Simulation summary

Q: What does HSEsol give for PtMn (space group P4/mmm)?
A: The unit cell volume is 29.56 Å³ and the number of formula units Z is 1.

Task: estimate the r2SCAN+rVV10 result for Cd2ZnTe3 (space group Cc).
Answer: cell volume V (Z = 4) 774.7 Å³

Q: What does r2SCAN+U give for Sr2MnO3F (space group P4/nmm, tetragonal)?
A: The unit cell volume is 193.1 Å³ and the number of formula units Z is 2.

Task: estimate the r2SCAN+rVV10 result for LiSbS (space group P4/nmm, tetragonal).
Answer: cell volume V 136.0 Å³, number of formula units Z 2 and volume per atom 22.66 Å³